Ti4Fe3Co (space group Pmmm) was studied in r2SCAN + SOC, where its spin magnetisation equals 0.13 T.
Ba2Pt4ZnAs3 (space group P-4m2) was studied in r²SCAN, where its DOS at E_F equals 0.47 per eV per atom.
Within LDA, Ga4PAs3 (space group Amm2) is found to have an atomic volume of 21.6 Å³ per atom.
SrPu(PO4)2 (space group C2/m) was studied in r2SCAN shifted to the HSE06 gap, where its n (E ∥ b, λ = 589 nm) equals 1.74, its refractive index n at 22° from [100] (λ = 589 nm) equals 1.75 and its n (λ = 589 nm, E at 24° to c) equals 1.80.
A neutral Pt-site vacancy in Cu3Au-type Pt3Zn (Pt-rich growth conditions) was studied in r²SCAN, where its ΔE_f without atomic relaxation equals 1.58 eV and its net magnetic moment change Δμ equals 0.0 Bohr magnetons.
Within r2SCAN+rVV10, Hg2TcO2F4 (space group C2/m) is found to have a distance between the nearest technetium and oxygen atoms of 1.76 Å, a distance between the nearest technetium and fluorine atoms of 1.92 Å and a distance between the nearest mercury and oxygen atoms of 2.13 Å.
ordered Cs0.5Na0.5Li2As0.5P0.5 (space group Pmm2) was studied in PET-MAD-S 1.6+D3(BJ) (machine-learned potential), where its softest optical mode frequency at q = 0 (negative if unstable) equals 53.94 cm^-1.
Within r²SCAN, Pd3CuZn2 (space group P4/mmm) is found to have a 4d-projected electron count per Pd site in the occupied bands of 9.6, an occupied Pd 4d band centre relative to E_F of -3.23 eV, a 3d-projected electron count per Cu site in the occupied bands of 9.8, an occupied Cu 3d band centre relative to E_F of -2.25 eV, a 3d-projected electron count per Zn site in the occupied bands of 10 and an occupied Zn 3d band centre relative to E_F of -7.48 eV.
Fr3CsPt2H4 (space group Amm2) was studied in PBEsol, where its softest optical mode frequency at q = 0 (negative if unstable) equals 20.32 cm^-1.
Within r²SCAN, the (120) surface of Sc2TiO5 (space group P21/m) is found to have a surface formation energy of 1.19 J/m2.
Within PET-OMAD-S (machine-learned potential), ZrAuIn (space group P63/mmc) is found to have an enthalpy of formation of -0.49 eV atom⁻¹.
Within rev-vdW-DF2, Ti3S4Se2 (space group P3m1) is found to have an enthalpy of formation of -1.44 eV atom⁻¹.